Simulation summary

Formula	Symmetry	Case	Functional	Remark	Result
TbBi2O4Br	P4/mmm, no. 123	iron substituting for terbium	r²SCAN with HSE06 band edges	4f levels left out	(+/0) defect level below the bottom of the conduction band 1.87 eV; (0/-) defect level above the top of the valence band 2.17 eV
Ba₂O₆TiZr	No. 225	titanium-on-zirconium antisite (TiZr)	r²SCAN with HSE06 band edges	further charges may be stable	(2+/0) defect level below the bottom of the conduction band 3.08 eV; (0/-) defect level above the top of the valence band 3.58 eV